- orthorhombic Ni₅Ag₃ (space group Cmmm, No. 65), on the lattice of Pd5Ag3: AM05 (remark: doubtful) D(E) averaged from about 0.2 eV below to about 0.2 eV above EF 1.759 states/eV per atom
- orthorhombic CoTeI (space group Pmmn, No. 59), at 2 GPa: rVV10 D(E) averaged from about 0.2 eV below to about 0.2 eV above EF 0.566 states/eV per atom
- hexagonal SnNi₅ (space group P-62m, No. 189): PBEsol+SOC D(E) averaged from about 0.2 eV below to about 0.2 eV above EF 1.395 states/eV per atom, largest on-site spin moment 0.043 Bohr magnetons
- trigonal Pd₂AuCuSn₄ (space group P-3m1, No. 164): PBEsol D(E) averaged from about 0.2 eV below to about 0.2 eV above EF 0.353 states/eV per atom
- rhombohedral Zn₃In (space group R-3m, No. 166): PBEsol D(E) averaged from about 0.2 eV below to about 0.2 eV above EF 0.302 states/eV per atom, mean Fermi speed 12.45 10⁵ m/s, free-carrier plasma energy averaged over all directions 10.11 eV, intraband plasma energy for polarisation parallel to the basal plane 10.74 eV, ωp ∥ c 8.701 eV, orientation-averaged ρλ product 7.403 10⁻¹⁶ Ω m²
- monoclinic Sc₂Ti₄C₃ (space group C2/m, No. 12): optPBE-vdW D(E) averaged from about 0.2 eV below to about 0.2 eV above EF 0.686 states/eV per atom
- trigonal Zr₆Ge₂N (space group P-31m, No. 162), +2% biaxial strain in the (11-20) plane, other dimensions held: PBEsol D(E) averaged from about 0.2 eV below to about 0.2 eV above EF 0.899 states/eV per atom, elastic strain energy 11.38 meV atom⁻¹, direction-averaged in-plane stress σip (positive for tension) 4.372 GPa
- monoclinic NbSnS₄ (space group P2/m, No. 10): r²SCAN+D3(BJ) D(E) averaged from about 0.2 eV below to about 0.2 eV above EF 0.453 states/eV per atom
- triclinic ZnBiAlSeTe₃ (space group P1, No. 1), on the lattice of ZnInAlSeTe3: PBEsol D(E) averaged from about 0.2 eV below to about 0.2 eV above EF 0.063 states/eV per atom
- hexagonal Nb₄AuSiC₂ (space group P-6m2, No. 187), (11-20) face, 4.8 Å film: HSE06 D(E) averaged from about 0.2 eV below to about 0.2 eV above EF 0.254 states/eV per atom
- tetragonal Sc₂AuZn (space group P4/mmm, No. 123): WC D(E) averaged from about 0.2 eV below to about 0.2 eV above EF 0.556 states/eV per atom, mean Fermi speed 3.578 10⁵ m/s
- RhPtPd₂Ga₂, (110)-oriented film, about 7 Å thick (on the ordered crystal's own axes): SG4 D(E) averaged from about 0.2 eV below to about 0.2 eV above EF 0.603 states/eV per atom